First-principles data

* Hf2SnS5Se (P3m1): DFT-LDA cell volume V (9 atoms) 192.8 Å³
* Ag$_2$Hg$_6$BiSbO$_{12}$ (R$\bar{3}$): SevenNet-l3i5+D3(BJ) (machine-learned potential) volume of the unit cell (hexagonal axes) 1051 Å³, number of formula units Z 3
* Sr$_2$OsBiO$_6$ (R$\bar{3}$): MACE-MPA-0 (machine-learned potential) cell volume (hexagonal axes) 445.8 Å³, number of atoms in the cell 30
* fcc aluminum: r2SCAN meta-GGA unit cell volume (4 atoms) 63.49 Å³
* SrPdB$_2$O$_5$ (C2): r2SCAN meta-GGA cell volume V (18 atoms) 227.3 Å³
* ordered Hf$_{0.5}$Zr$_{0.5}$O$_2$ (Pc): r2SCAN meta-GGA unit cell volume (12 atoms) 134.3 Å³
* La$_4$Co$_4$O$_{11}$ (P1): r2SCAN+U conventional cell volume (Z = 1) 239.6 Å³
* TlAlTe2 (C2/m): r2SCAN+rVV10 unit cell volume 525.6 Å³, number of formula units Z 4, volume per atom 32.85 Å³